DFT results

At the r2SCAN level, B2 Pd1 Rh3 [Pm] shows an absorptive part of the interband relative permittivity at 3 eV of 10 and an absorptive part of the interband relative permittivity at 5 eV of 9.9.

At the r²SCAN+U+rVV10 level, the (110) surface of C3H9F6N3O2V2 [P2221] (ending in HF over HF and H2F) shows a sphere-integrated magnetic moment of the topmost vanadium atoms of 0.72 μ_B.

At the r2SCAN level, Al3 La2 Mn1 [P63/mmc] shows an E_form of -0.4 eV atom⁻¹.

According to r2SCAN, Rh3 Sn2 Zr2 [R3m] has a bulk modulus B of 162 GPa.

According to r²SCAN+rVV10, ZrH2(112) grown on RuSi(100) (remark: this method failed a lab check: work of separation) has a W_sep of 3.03 J/m².

According to r²SCAN+rVV10, K2 Np1 Sc1 Se4 [P2/m] has a saturation magnetisation μ_0M_s of 0.21 T.

At the N12 level, Ba4SeTe3 [Cmmm] (+1.6% biaxial strain in the (001) plane, other dimensions held) shows a computed E_g^dir of 1.667 eV.

According to r2SCAN, C1 Sc1 Ta1 [Pmmn] has a computed energy gap of 0.0 eV.